According to r2SCAN meta-GGA, Ca2Sn3O8 [P63mc] has a strongest Raman line of 632 cm-1, a strongest Raman line percent of area of 34, a strongest Raman line efficiency of 65 ×10⁻⁹ per cm per sr, a total Raman efficiency of 190 ×10⁻⁹ per cm per sr and a mean electronic permittivity of 3.45.